[DFT (r2SCAN)] BiGaO3 (Pcca), Bi and Ga on each other's sites, charge: 0: energy required to interchange two atoms on nearby lattice sites = 1.79 eV